We ran r2SCAN on MnRuP in P-62m and found that its P(EF) is -62 %.